crystal & space group & method & SOC-corrected r2SCAN band gap [eV] \\
\hline
PbYCuSe2S & Cmcm & r²SCAN+SOC & 1.38 \\
C$_{16}$H$_{15}$N$_{3}$S$_{2}$ & P$\bar{1}$ & r²SCAN+SOC & 2.11 \\
RbCaIrH$_{6}$ & F$\bar{4}$3m & r²SCAN+SOC & 3.15 \\
Na$_{2}$(H$_{2}$SeO$_{3}$)(SeO$_{4}$)·H$_{2}$O & Cmc2$_{1}$ & r²SCAN+SOC & 5.12 \\